AlNb3Mg2B12 (P6/mmm, hexagonal) by r2SCAN → magnetic moment 0.00 μB per formula unit
Pr5Si4 (P41212, tetragonal) by r2SCAN (remark: 4f moments left out) → magnetic moment 1.96 μB/formula unit
W3Fe2O8 (Cc, monoclinic) by r²SCAN+U → net magnetic moment 0.00 μB/formula unit
Sc3P2 (Pnma, orthorhombic) by r²SCAN+rVV10 → magnetic moment 0.00 μB per formula unit
Ca2Mn2SiO7 (P21) by PBE+U → magnetic moment 0.00 μB/formula unit
CuPt-ordered AlGaAs2 (R3m, rhombohedral) by HSE06 → magnetic moment 0.00 μB per formula unit
BaMg4GeSb2 (R-3m) by HSEsol → total spin moment per formula unit 0.00 μB
Sr5Ge3 (I4/mcm, tetragonal) by r²SCAN+rVV10 → magnetic moment per formula unit 0.00 μB
Ni6O7 (P1) by HSE06 (remark: the magnetic order is undecided) → total spin moment 2.00 μB per formula unit
Sn5Ir5Os3Ta8Li3Ge3 (Pmm2, orthorhombic) by r2SCAN → net moment m per formula unit 0.00 μB
AgCuInGaTe4 (I-4) by HSE06+D3 → magnetic moment per formula unit 0.00 μB
VSe2 (P-3m1) by LDA → net magnetic moment 0.01 μB/formula unit